Computed values

At the r2SCAN+rVV10 level, trigonal LiPbLaCl6 [P-31c] shows a volume of the conventional unit cell of 502.6 Å³ and a number of formula units Z of 2.
At the PBE level, Mn16AlGe12 [Cm] shows a volume of the conventional unit cell of 798.1 Å³ and a number of formula units Z of 2.